DFT results

CsLiBr₂ [P4/nmm]; a learned potential, harmonic, at constant volume, on a structure that the potential relaxed and DFT didn't; harmonic heat capacity at 298 K by a learned potential: 95.6 J/(mol K)
B1 AgBr, element: Ag; a learned potential, harmonic, at constant volume, on a structure that the potential relaxed and DFT didn't; harmonic heat capacity at 298 K by a learned potential: 49.2 J/(mol K); vs measured: heat capacity = 52.38 J/(mol K) (cubic)
CsRb2KS4 [Pmm2]; a learned potential, harmonic, at constant volume, on a structure that the potential relaxed and DFT didn't; harmonic heat capacity at 298 K by a learned potential: 189.6 J/(mol K)
KAuBr₄ [P2₁/c]; a learned potential, harmonic, at constant volume, on a structure that the potential relaxed and DFT didn't; harmonic heat capacity at 298 K by a learned potential: 144.6 J/(mol K)
W₃Rh₁₂Te [P6̄m2], element: Te; a learned potential, harmonic, at constant volume, on a structure that the potential relaxed and DFT didn't; harmonic heat capacity at 298 K by a learned potential: 376 J/(mol K)
CsNb₂HO₅ [Pna2₁]; a learned potential, harmonic, at constant volume, on a structure that the potential relaxed and DFT didn't; harmonic heat capacity at 298 K by a learned potential: 162.0 J/(mol K)
Cs₂PtI₆ [Fm3̄m], element: Cs; a learned potential, harmonic, at constant volume, on a structure that the potential relaxed and DFT didn't; harmonic heat capacity at 298 K by a learned potential: 220.5 J/(mol K)
SrAcTl₂ [Amm2]; PET-MAD, harmonic, at constant volume, on a structure that the potential relaxed and DFT didn't; harmonic heat capacity at 298 K by a learned potential: 98.8 J/(mol K)
FeVO₄ [Cc]; a learned potential, harmonic, at constant volume, on a structure that the potential relaxed and DFT didn't; harmonic heat capacity at 298 K by a learned potential: 109.8 J/(mol K)
Rb₂ZrAs₂ [Ibam]; a learned potential, harmonic, at constant volume, on a structure that the potential relaxed and DFT didn't; harmonic heat capacity at 298 K by a learned potential: 120.5 J/(mol K)
Zr2As3Se [P4mm]; a learned potential, harmonic, at constant volume, on a structure that the potential relaxed and DFT didn't; harmonic heat capacity at 298 K by a learned potential: 141.0 J/(mol K)
Nb₄BAs₃ [R3m]; PET-MAD, harmonic, at constant volume, on a structure that the potential relaxed and DFT didn't; harmonic heat capacity at 298 K by a learned potential: 175.2 J/(mol K)
BaMg₂Sb₂ [P3̄m1], element: Sb; a learned potential, harmonic, at constant volume, on a structure that the potential relaxed and DFT didn't; harmonic heat capacity at 298 K by a learned potential: 119.0 J/(mol K)
SbTeBr [Pnma]; a learned potential, harmonic, at constant volume, on a structure that the potential relaxed and DFT didn't; harmonic heat capacity at 298 K by a learned potential: 73.2 J/(mol K)
LiCu2P2 [I4/mmm], element: Li; a learned potential, harmonic, at constant volume, on a structure that the potential relaxed and DFT didn't; harmonic heat capacity at 298 K by a learned potential: 112.5 J/(mol K)
BaSrHf₂O₆ [C2/m]; a learned potential, harmonic, at constant volume, on a structure that the potential relaxed and DFT didn't; harmonic heat capacity at 298 K by a learned potential: 205 J/(mol K)
Sr₂Hg [P4/mmm]; PET-MAD, harmonic, at constant volume, on a structure that the potential relaxed and DFT didn't; harmonic heat capacity at 298 K by a learned potential: 74.1 J/(mol K)
GdReH9 [P-6m2], element: H; a learned potential, harmonic, at constant volume, on a structure that the potential relaxed and DFT didn't; harmonic heat capacity at 298 K by a learned potential: 104 J/(mol K)
Nb₂GeB₂ [P6̄m2], element: Ge; a learned potential, harmonic, at constant volume, on a structure that the potential relaxed and DFT didn't; harmonic heat capacity at 298 K by a learned potential: 94.5 J/(mol K)
La₂Nb₃Ge₄ [Pnma], element: Ge; a learned potential, harmonic, at constant volume, on a structure that the potential relaxed and DFT didn't; harmonic heat capacity at 298 K by a learned potential: 211.5 J/(mol K)
NbAuZn [P63/mmc]; PET-MAD, harmonic, at constant volume, on a structure that the potential relaxed and DFT didn't; harmonic heat capacity at 298 K by a learned potential: 72.0 J/(mol K)
MgB₂N₂ [R3̄m]; a learned potential, harmonic, at constant volume, on a structure that the potential relaxed and DFT didn't; harmonic heat capacity at 298 K by a learned potential: 62.0 J/(mol K)
ScBSe₃ [R3̄c], element: B; a learned potential, harmonic, at constant volume, on a structure that the potential relaxed and DFT didn't; harmonic heat capacity at 298 K by a learned potential: 107.0 J/(mol K)
ScZr7Co16In8 [Fm-3m]; a learned potential, harmonic, at constant volume, on a structure that the potential relaxed and DFT didn't; harmonic heat capacity at 298 K by a learned potential: 752 J/(mol K)
LiGdO₂ [Cmc2₁]; a learned potential, harmonic, at constant volume, on a structure that the potential relaxed and DFT didn't; harmonic heat capacity at 298 K by a learned potential: 76.4 J/(mol K)
NaAg₂As₂ [I4/mmm], element: Na; PET-MAD, harmonic, at constant volume, on a structure that the potential relaxed and DFT didn't; harmonic heat capacity at 298 K by a learned potential: 121.0 J/(mol K)
Mg₅TeO₆(TeO₃)₂ [P3]; a learned potential, harmonic, at constant volume, on a structure that the potential relaxed and DFT didn't; harmonic heat capacity at 298 K by a learned potential: 362 J/(mol K)
LiGdIrH6 [F-43m], element: H; PET-OMat, harmonic, at constant volume, on a structure that the potential relaxed and DFT didn't; harmonic heat capacity at 298 K by a learned potential: 117.9 J/(mol K)
Te₄O₁₁F₂ [C2]; a learned potential, harmonic, at constant volume, on a structure that the potential relaxed and DFT didn't; harmonic heat capacity at 298 K by a learned potential: 296 J/(mol K)
Mg3B5H21 [Cc]; a learned potential, harmonic, at constant volume, on a structure that the potential relaxed and DFT didn't; harmonic heat capacity at 298 K by a learned potential: 290 J/(mol K)
Li₃(N₃)Br₂ [C2/m], element: Li; PET-MAD, harmonic, at constant volume, on a structure that the potential relaxed and DFT didn't; harmonic heat capacity at 298 K by a learned potential: 162.4 J/(mol K)
HfTiN₂ [R3̄m]; a learned potential, harmonic, at constant volume, on a structure that the potential relaxed and DFT didn't; harmonic heat capacity at 298 K by a learned potential: 75.6 J/(mol K)